DFT results

Compound & Symmetry & Theory & Result & experiment \\
\hline
Na2Nb4O11 & R-3c, #167 & r2SCAN & E above hull 8 meV atom⁻¹; cohesion energy 6.29 eV per atom; volumetric mass density 4.81 g/cm^3 & Na2Nb4O11 (C2/c): density 4.82 g/cm³ (X-ray density) \\
Fr2KYBr6 & Fm-3m, #225 & r2SCAN+rVV10 & E above hull 4 meV atom⁻¹; volumetric mass density 4.41 g/cm^3; spin-orbit-corrected formation energy per atom -2.096 eV per atom & - \\
BaF2 & P63/mmc, #194 & r2SCAN & E above hull 95 meV atom⁻¹; cohesion energy 5.35 eV per atom; volumetric mass density 5.77 g/cm^3 & BaF2 (Fm-3m): cohesive energy 366.7 kcal/mol; BaF2 (fluorite, Fm-3m): density 4.88 g/cm³ (single crystal, theoretical (X-ray) density) \\
TlZnScF6 & Imma, #74 & r2SCAN & E above hull 27 meV atom⁻¹; cohesion energy 4.61 eV per atom; volumetric mass density 4.72 g/cm^3; spin-orbit-corrected formation energy per atom -3.157 eV per atom & - \\
RbOH & P21/m, #11 & r2SCAN & E above hull 16 meV atom⁻¹; cohesion energy 3.37 eV per atom; volumetric mass density 3.38 g/cm^3 & density 3.203 g/cm³ (284 K) \\
K2CaCdAs2 & P-4m2 & r2SCAN+rVV10 & E above hull 0.0 meV atom⁻¹; cohesion energy 2.76 eV per atom; volumetric mass density 3.62 g/cm^3 & - \\
MnGa2Br6Cl2 & C2/m, #12 & r2SCAN+U+rVV10 & E above hull 9 meV atom⁻¹; volumetric mass density 3.80 g/cm^3 & - \\
Sc2CHF & P3m1, #156 & r2SCAN & E above hull 25 meV atom⁻¹; cohesion energy 5.47 eV per atom; volumetric mass density 3.52 g/cm^3 & - \\
CsLaCoO4 & P21/m, #11 & r2SCAN+U & E above hull 79 meV atom⁻¹; volumetric mass density 4.74 g/cm^3 & - \\
C13H9N3O6S4 & P-1, #2 & r2SCAN+rVV10 & E above hull 541 meV atom⁻¹; cohesion energy 4.71 eV per atom; volumetric mass density 1.79 g/cm^3 & - \\
MnVO4·H2O & C2/c, #15 & r2SCAN+U & E above hull 0.0 meV atom⁻¹; volumetric mass density 3.10 g/cm^3 & - \\
Ba8PtIn2 & C2/m, #12 & r2SCAN & E above hull 62 meV atom⁻¹; cohesion energy 2.84 eV per atom; volumetric mass density 4.45 g/cm^3; spin-orbit-corrected formation energy per atom -0.391 eV per atom & - \\